Compound	Symmetry	System	Functional	Result
Ga3AlO6	R-3	Al vacancy	r²SCAN with HSE06 band edges	number of singly occupied orbitals in the -2 charge state 1; number of singly occupied orbitals in the -3 charge state 0.00
rhombohedral IrGd6O12	No. 148	-	r²SCAN shifted to the HSE06 gap	calculated absorption onset energy minus bandgap 0.04 eV; photon energy at which the direct absorption coefficient reaches 10 μm⁻¹ 2.76 eV; direct optical absorption coefficient α at λ = 589 nm 0.00 per μm; ideal solar conversion efficiency of a 0.5 micron thick PV cell without phonon-assisted absorption 19.4 %